Computed values

We ran DFT-PBEsol on Ti2GaN (R-3m) (+2.25% shear strain between [1-100] and [0001]) and found that its computed energy band gap is 0.00 eV.
We ran DFT-HSE06 on cesium silver gold bromide (Cs₄AgAuBr₂) (I4/mmm, tetragonal) and found that its computed smallest direct gap is 1.86 eV, its computed E_gap with SO coupling is 1.77 eV and its computed spin-orbit-corrected direct band-gap energy is 1.77 eV.
When SrMnRhP2 (I-4m2) is calculated with PET-OMat-S (machine-learned potential), the atomic volume is 17.9 Å^3/atom.
We ran DFT-HSE06 on a V_N center in yttrium tungsten nitride (YWN₃) (P2₁/m, monoclinic) (at (0.56, 0.25, 0.66) on a 2e lattice site) (remark: further charges may be stable) and found that its E(3+/2+) - E_VBM is 1.55 eV, its E_CBM - E(3+/2+) is 0.84 eV, its E(2+/+) - E_VBM is 1.57 eV and its E_CBM - E(2+/+) is 0.82 eV.
We ran r²SCAN+rVV10 on rubidium zirconium chloride (Rb₂ZrCl₈) (C2/m, monoclinic) and found that its number of 4p electrons per rubidium atom in filled states is 6.0, its normalized first moment of the occupied Rb 4p projected density of states about the VBM is -8.88 eV, its number of 4d electrons per zirconium atom in filled states is 2.4, its number of 3p electrons per chlorine atom in filled states is 5.4 and its normalized first moment of the occupied Cl 3p projected density of states about the VBM is -1.57 eV.
When lanthanum copper phosphide (La₂Cu₆P₃) (P6̄2m, hexagonal) is calculated with DFT-r2SCAN, the mean La Bader volume is 20.5 Å³, the mean Cu Bader volume is 13.5 Å³ and the mean P Bader volume is 19.5 Å³.
When rubidium tin sulfide (Rb₃SnS₃) (C2/m, monoclinic) is calculated with r²SCAN+rVV10 shifted to the HSE06 gap, the static refractive index n(0) is 1.99, the ε_inf is 3.95, the RI at 589 nm is 2.09, the long-wavelength refractive-index anisotropy is 0.024, the birefringence at a wavelength of 589 nm is 0.017 and the Abbe no. is 12.
We ran r²SCAN+U+rVV10 on thallium manganese chloride (TlMn₂Cl₅) (Cmcm, orthorhombic) and found that its electron effective mass for density of states calculations is 5.0 m_e, its N_c at 300 K is 2.8e+20 cm⁻³, its energy separation to the next conduction band of the same spin is 0.00 eV, its effective mass of a hole (m*_h) is 14 m_e, its hole density-of-states effective mass is 12 m_e and its effective DOS N_v (T = 300 K) is 1.1e+21 cm⁻³.
When lithium technetium hydride (Li₄TcH₆) (C2/c, monoclinic) is calculated with DFT-r2SCAN, the effective mass of electrons is 3.00 m_e.
When O vacancy in CsBaB3O6 (P321) (site 6g at 0.09 0.5 0.7) is calculated with r²SCAN with HSE06 band edges (remark: further charges may be stable), the E(2+/0) - E_VBM is 2.82 eV and the E_CBM - E(2+/0) is 2.85 eV.
We ran DFT-r2SCAN on RhSBr (F-43m) and found that its distance to the convex hull is 2 meV/atom, its cohesive energy is 3.85 eV atom⁻¹ and its density is 5.19 g/cm3.
We ran DFT-HSE06 on a Hg_Al center in Mg-Cu-Al compound MgCu₆Al (P6̄m2, hexagonal) (sublattice concentration 1/6) and found that its average DOS within approximately ±0.4 eV of the Fermi level is 0.237 states/eV per atom.